ordered Sc0.5In0.5N (R-3m, no. 166), +2.4% biaxial strain parallel to (10-10) by DFT-PBEsol → strain perpendicular to the (10-10) plane -1.362 %